{"compound": "Cs3Na2LaF9 (cesium sodium lanthanum fluoride)", "space_group": "P-3m1", "method": "r2SCAN", "mean-field ordering temperature [K]": 122, "θ_CW [K]": 121, "energy width of the spin-wave spectrum [meV]": 486}
{"compound": "LaFClI", "space_group": "R3m", "method": "PET-MAD-S 1.6+D3(BJ) (machine-learned potential)", "Hill shear modulus [GPa]": 13.90, "Hill Young's modulus E_H [GPa]": 35.55, "C11 [GPa]": 90.82, "C12 [GPa]": 40.73, "C13 [GPa]": 6.37, "C33 [GPa]": 22.46}
{"compound": "YScTi4Co2", "space_group": "Pm", "system": "at 10 GPa", "method": "r2SCAN", "calculated energy band gap [eV]": 0.00}
{"compound": "LaY2ScAs4 (lanthanum yttrium scandium arsenide)", "space_group": "P2/m", "method": "r2SCAN+rVV10", "magnitude of e²qQ/h at the Sc site [MHz]": 1.52, "highest nuclear quadrupole resonance frequency of scandium [MHz]": 0.324}